compound & space group & system & functional & remark & result \\
\hline
rhombohedral CdSnGe₂O₆ & R3, No. 146 & - & r2SCAN+rVV10 & - & lowest optical-branch frequency at the BZ center (negative for an imaginary mode) 86.55 cm-1 \\
rhombohedral Y₃N₂ & R3̄m, No. 166 & - & r2SCAN+rVV10 & - & net magnetization 0.03 μ_B/atom \\
monoclinic manganese metavanadate(010) surface & C2/c, No. 15 & top layer 2 O, then MnV₂ & r2SCAN+U & - & surface energy γ 0.53 J m⁻² \\
orthorhombic ordered Hf₀.₇₅Zr₀.₂₅C & Pmmm, No. 47 & on the lattice of Hf3TaC4 & HSE06 & - & theoretical electronic band gap 0.00 eV \\
tetragonal Rb₅AuO₂Po & P4/mmm, No. 123 & neutral Rb-on-Au antisite defect, 36-atom cell, from the pure elements & PBEsol & - & E_form 1.57 eV \\
triclinic aluminum phosphate & P1̄, No. 2 & - & r²SCAN & - & per-atom electron population of the occupied Al(3p) states 0.7; centre of gravity of the occupied Al 3p states with respect to the top of the valence band -4.33 eV; per-atom electron population of the occupied P(3p) states 1.1; centre of gravity of the occupied P 3p states with respect to the top of the valence band -5.15 eV; per-atom electron population of the occupied O(2p) states 5.1; centre of gravity of the occupied O 2p states with respect to the top of the valence band -2.67 eV \\
V3Sn & Pm-3n & - & r2SCAN+SOC & - & magnetocrystalline anisotropy energy per unit volume 0.10 MJ/m³; magnetocrystalline energy 0.014 meV per magnetic atom \\
Fe2PdSn & I4/mmm & - & r²SCAN & - & largest atomic magnetic moment 2.99 μ_B; magnetization 1.10 T; absolute value of the spin polarization at EF 37 %; ferromagnetic stabilization energy relative to the lowest competing magnetic order 42 meV per magnetic atom \\
hydrogen bromide phase III & - & +2.4% biaxial strain in the (001) plane, other dimensions held & GW (G0W0@PBE) & - & theoretical electronic band gap 7.28 eV \\
rhombohedral Ba₃Lu₄O₉ & R3, No. 146 & neutral O monovacancy, site 9b at 0.11 0.76 0.47, O-rich & r²SCAN & - & E_form 6.61 eV \\
monoclinic C₁₂H₁₄Cl₂O₄ & C2/c, No. 15 & - & r2SCAN+rVV10 shifted to the HSE06 gap & - & theoretical onset energy in excess of the band gap Eg 0.49 eV; photon energy at which the direct absorption coefficient reaches 10 μm⁻¹ 3.03 eV; α_dir(589 nm) 0.00 per μm; theoretical maximum power conversion efficiency of a 0.5 μm thick solar cell from direct absorption 5.9 % \\
interfacial Te_N in ZrB₂(0001)/GaN(0001) & - & 2.85×10¹⁴ per cm² & r²SCAN & the reference site may not be converged; a lone dopant may differ; an idealized interface; this method failed its lab check on Si and Ge & interfacial segregation energy relative to bulk GaN -2.38 eV \\
orthorhombic PbHfS₃ & Pnma, No. 62 & - & the RPA on formation and cohesion (on r2SCAN's orbitals) & - & RPA cohesive energy 4.83 eV atom⁻¹; RPA-calculated E_form -1.32 eV atom⁻¹ \\
trigonal SrSnGe & P3̄m1, No. 164 & - & r2SCAN+rVV10 & - & modulus of elasticity in shear 29 GPa; elastic modulus 72 GPa \\
rhombohedral Y₃InO₆ & R3̄, No. 148 & self-trapped hole (STH) & r²SCAN & - & E_trap 0.44 eV; energy level above the valence band maximum 1.20 eV; strain energy of the distorted lattice 0.76 eV \\
MoO(PO4) & P4/n & - & r2SCAN+U+rVV10 & - & Vzz(Mo) 20.4 ×10²¹ V/m²; EFG asymmetry (Mo) 0.00; modulus of the molybdenum nuclear quadrupole coupling e²Qq/h 10.8 MHz; highest Mo NQR frequency 3.25 MHz; Vzz(P) 0.80 ×10²¹ V/m²; EFG asymmetry (P) 0.00 \\